Calculated properties

[r²SCAN with spin–orbit coupling] orthorhombic Ba₂InSbS₅ [Cmc2₁], holes: peak relaxation-time-normalized power factor at 300 K = 10 ×10¹⁰ W/(m K² s), peak relaxation-time-normalized power factor at 600 K = 21 ×10¹⁰ W/(m K² s), peak relaxation-time-normalized power factor at 900 K = 26 ×10¹⁰ W/(m K² s)
[HSE06 with spin–orbit coupling] monoclinic SrTeO₃·H₂O [P2₁/c], conduction electrons: peak relaxation-time-normalized power factor at 300 K = 6.1 ×10¹⁰ W/(m K² s), peak relaxation-time-normalized power factor at 600 K = 13 ×10¹⁰ W/(m K² s), peak relaxation-time-normalized power factor at 900 K = 15 ×10¹⁰ W/(m K² s)